{"compound": "Sc2Mo2C3 (scandium molybdenum carbide)", "space_group": "C2/m, monoclinic", "method": "r2SCAN", "V_zz(Sc) [×10²¹ V/m²]": -3.36, "(V_xx − V_yy)/V_zz at the Sc site": 0.46, "modulus of the scandium nuclear quadrupole coupling e²Qq/h [MHz]": 17.9, "highest ν_NQR(Sc) [MHz]": 3.75, "V_zz(Mo) [×10²¹ V/m²]": -11.3, "(V_xx − V_yy)/V_zz at the Mo site": 0.30}
{"compound": "SrRu4Sn6", "space_group": "I-42m", "method": "r2SCAN", "V_zz(Sr) [×10²¹ V/m²]": 7.90, "(V_xx − V_yy)/V_zz at the Sr site": 0.00, "modulus of the strontium nuclear quadrupole coupling e²Qq/h [MHz]": 58.3, "highest ν_NQR(Sr) [MHz]": 9.71, "V_zz(Ru) [×10²¹ V/m²]": 5.19, "(V_xx − V_yy)/V_zz at the Ru site": 0.00}